DFT results

Hg2SnSiAs4 [I-4] by SG4 (remark: without LO-TO splitting) → highest-frequency Γ mode without LO–TO splitting 363 cm^-1
Sr3Ga2HfO8 [P-3m1, no. 164] by r²SCAN → conduction-band effective mass 0.43 mₑ
BaPtBiO6 [P312, no. 149], under uniaxial strain of -1% in the [11-20] direction by r²SCAN → lowest Γ-point phonon frequency excluding acoustic modes (imaginary reported as negative) 87.60 cm^-1
KAmBr3 [Cmcm, no. 63] by r2SCAN+rVV10 shifted to the HSE06 gap → calculated optical absorption onset relative to Eg 0.05 eV, direct absorption onset at α = 10 μm⁻¹ 3.25 eV, direct absorption coefficient at 589 nm 0.00 per μm, maximum theoretical PV efficiency for a 0.5-micrometer-thick absorber (direct absorption only) 18.5 %
HfRhPtGa [I-4m2] by r²SCAN (remark: metallic, and in good metals electrons carry most of the heat) → electronic contribution to the thermal conductivity (WF law, PBEsol, 300 K) 32 W m⁻¹ K⁻¹, K/μ 3.17, longitudinal speed of sound 4.50 km s⁻¹, transverse speed of sound 2.12 km s⁻¹, average elastic wave velocity vm 2.38 km s⁻¹, Debye temperature 284 K, amorphous limit of the lattice thermal conductivity 0.78 W m⁻¹ K⁻¹
RaB12H12 [P31c, no. 159] by r²SCAN → electron mass m* in the basal (ab) plane 0.60 mₑ, effective electron mass in the c direction 0.57 mₑ
GaCrVO4F [C2/m, no. 12], temperature: 300 by Boltzmann equation in the hybrid HSE06 (remark: without scattering by spins) → orientationally averaged κph at T = 300 K from the BTE with HSE06 force constants 22.76 W m⁻¹ K⁻¹, smallest principal value of the lattice thermal conductivity tensor at 300 K (HSE06) 8.39 W m⁻¹ K⁻¹, ratio of the largest to the smallest principal lattice thermal conductivity at 300 K calculated with the HSE06 hybrid functional 5.1
RbYBe2Br8 [R-3, no. 148] by r2SCAN+rVV10 shifted to the HSE06 gap → direct absorption onset at α = 1 μm⁻¹ 4.38 eV, calculated optical absorption onset relative to Eg 0.06 eV, direct absorption onset at α = 10 μm⁻¹ 5.10 eV, direct absorption coefficient at 589 nm 0.00 per μm, maximum theoretical PV efficiency for a 0.5-micrometer-thick absorber (direct absorption only) 0.0 %
NaGaBr3 [P21/m, no. 11] by r2SCAN+rVV10 → m*_DOS (electrons) 1.1 mₑ, conduction band effective density of states Nc at 300 K 2.8e+19 per cm³, energy separation to the next conduction band 0.48 eV, hole effective mass mh* 3.5 mₑ, density of states effective mass of holes 6.4 mₑ, effective density of states at the valence band edge at 300 K 4e+20 per cm³
KLaP2S6 [P21/c] by r²SCAN → 46 component of the elastic stiffness tensor in Voigt notation -5.7 GPa
Ti2CO [I41/amd, no. 141] by HSE → calculated Eg 0.00 eV
CaBi2HfO6 [R3, no. 146], Tb_{Ca} by r2SCAN with HSE06 band edges → zero-phonon line for hole capture in charge state -1 3.11 eV, Franck–Condon shift for hole capture at charge -1 0.87 eV, mean phonon energy of the q → q + 1 hole-capture transition with q = -1 43 meV, Huang–Rhys factor (lower bound) for hole capture in the -1 charge state 20.5, classical barrier height Eb for nonradiative h⁺ capture at q = -1 1.44 eV, luminescence peak if a centre of charge -1 captures a hole radiatively 2.24 eV